Cu2Sn2AsBiSb2 (space group C2) by LDA (remark: doubtful: it relaxed to a cell whose proportions differ from the given one's by over 8%) => cell volume V 438.5 Å³, number of atoms in the cell 16
Sc3AuZn3Si2 (space group P-62m) by r²SCAN => unit cell volume (Z = 1) 152.5 Å³, volume per atom 16.94 Å³